TiVO4 [I-4m2] / r²SCAN / net magnetic moment 1.00 μB per formula unit